Computed values

Sr2O(CN2) (R-3m); r2SCAN, harmonic, at constant volume; harmonic heat capacity at 298 K by r2SCAN 114.6 J/(mol K)
BaSr5O6 (C2/m); r2SCAN, harmonic, at constant volume; harmonic heat capacity at 298 K by r2SCAN 271 J/(mol K)
MnNi5As (P4/mmm); r2SCAN, harmonic, at constant volume; harmonic heat capacity at 298 K by r2SCAN 161.0 J/(mol K)
Be₂MgS₃ (Imm2, #44); r2SCAN, harmonic, at constant volume; harmonic heat capacity at 298 K by r2SCAN 117.6 J/(mol K)